{"formula": "Gd₇HfV₇SiO₃₂", "sg": "#23", "xc": "HSE06", "cell volume V (Z = 2) [Å³]": 1279}
{"formula": "Ag5Au3Hg4P8", "sg": "P2/m", "xc": "r2SCAN+rVV10", "cell volume V [Å³]": 424.2, "number of atoms in the cell": 20}
{"formula": "Ga₂AlSb₃", "sg": "#119", "xc": "LDA", "cell volume V [Å³]": 334.4, "number of atoms in the cell": 12}
{"formula": "Te", "sg": "#221", "xc": "PBEsol", "cell volume V [Å³]": 31.28, "number of atoms in the cell": 1}
{"formula": "TePI", "sg": "#156", "xc": "r2SCAN+rVV10", "cell volume V [Å³]": 89.48, "number of formula units Z": 1, "volume per atom [Å³]": 29.83}
{"formula": "Lu₃La₃Ga₂O₁₀", "sg": "#42", "xc": "r2SCAN", "cell volume V [Å³]": 1014, "number of formula units Z": 4}
{"formula": "NiZnAl₄", "sg": "#141", "xc": "LDA", "cell volume V (24 atoms) [Å³]": 373.2}
{"formula": "Pd", "sg": "Fm-3m", "xc": "PBEsol", "cell volume V [Å³]": 58.06, "number of atoms in the cell": 4}